First-principles data

crystal & space group & case & method & remark & result \\
\hline
AuAg$_{5}$Ca$_{6}$ & Cmmm, #65 & - & r2SCAN & - & absorption of a small sphere in water (400 to 700 nm) 46 μm²/μm³; absorption of a small sphere in water (700 to 1350 nm) 7.6 μm²/μm³ \\
MoZrSi$_{2}$C$_{4}$ & P3m1, #156 & P3m1 ordering, 30% unlike pairs & mBEEF & doubtful: it includes the strain energy of another functional's geometry & formation energy 0.10 eV/atom \\
Pb$_{8}$TlCs$_{5}$ & R$\bar{3}$m, #166 & - & r2SCAN & - & electrons per atom (filled shells, Cs 5p) 6.0; band centre from the valence band top (filled shells, Cs 5p) -10.03 eV; electrons per atom (filled shells, Tl 6s) 1.4; band centre from the valence band top (filled shells, Tl 6s) -6.05 eV; electrons per atom (filled shells, Tl 6p) 1.8; band centre from the valence band top (filled shells, Tl 6p) -3.01 eV \\
Be$_{7}$HgTe$_{8}$ & P$\bar{4}$2m, #111 & $\mathrm{H_{i}}$ center & the study of a defect (r2SCAN, against HSE06's band edges) & - & defect's formation energy in mid-gap, under the growth that favours it 1.73 eV \\